Computed values

orthorhombic Pd₂HfGe in Cmcm by r2SCAN → DOS at the Fermi level 0.57 per eV per atom
HfRh3B in Pm-3m, (310) surface by r2SCAN → γ_surf 2.3 J/m^2